We ran r²SCAN on K2GeH2 (space group P-1, No. 2) (wavelength: 555, thickness: 200) and found that its least plasma energy over polarisations is 1.20 eV, its ratio of the second-greatest to the greatest of the three principal plasma energies is 0.76, its width of the clear window above the lowest plasmon is 0.92 eV, its reflectance at 555 nm is 8 %, its plasmonic quality −ε1/ε2 at 555 nm is 0.00 and its lightness L* is 35.

We ran r²SCAN on NiPtAl2Si2 (space group P-4m2) and found that its least plasma energy over polarisations is 5.28 eV, its ratio of the second-greatest to the greatest of the three principal plasma energies is 1, its share of sunlight that a flat surface absorbs is 38 %, its transmittance of daylight through a film 10 nm thick is 65 %, its plasmonic quality −ε1/ε2 at 800 nm is 2.34 and its reflectance at 800 nm is 83 %.

We ran r²SCAN on LaB2C2 (space group P4/mbm, No. 127) and found that its least plasma energy over polarisations is 3.60 eV, its ratio of the second-greatest to the greatest of the three principal plasma energies is 1, its share of sunlight that a flat surface absorbs is 56 %, its transmittance of daylight through a film 10 nm thick is 61 %, its plasmonic quality −ε1/ε2 at 633 nm is 0.00 and its reflectance at 633 nm is 26 %.

When Y2Ca3C10 (space group Immm, No. 71) is calculated with r²SCAN, the least plasma energy over polarisations is 3.01 eV, the ratio of the second-greatest to the greatest of the three principal plasma energies is 0.75, the share of sunlight that a flat surface absorbs is 44 %, the transmittance of daylight through a film 10 nm thick is 95 %, the plasmonic quality −ε1/ε2 at 633 nm is 1.28 and the reflectance at 633 nm is 53 %.

When Nd3N2S (space group P-3m1, No. 164) is calculated with r²SCAN, the least plasma energy over polarisations is 1.73 eV, the ratio of the second-greatest to the greatest of the three principal plasma energies is 1, the share of sunlight that a flat surface absorbs is 59 %, the transmittance of daylight through a film 10 nm thick is 83 %, the plasmonic quality −ε1/ε2 at 633 nm is 0.00 and the reflectance at 633 nm is 14 %.

When Re3Cu2O9 (space group P6/mmm, No. 191) is calculated with r²SCAN, the least plasma energy over polarisations is 1.48 eV, the ratio of the second-greatest to the greatest of the three principal plasma energies is 1, the share of sunlight that a flat surface absorbs is 52 %, the transmittance of daylight through a film 10 nm thick is 58 %, the plasmonic quality −ε1/ε2 at 633 nm is 0.33 and the reflectance at 633 nm is 48 %.

When Ti9CrLi2N12 (space group Cmmm, No. 65) (wavelength: 633, thickness: 10) is calculated with r²SCAN, the least plasma energy over polarisations is 3.23 eV, the ratio of the second-greatest to the greatest of the three principal plasma energies is 0.89, the reflectance at 633 nm is 25 %, the plasmonic quality −ε1/ε2 at 633 nm is 0.00, the lightness L* is 60 and the redness a* is 0.00.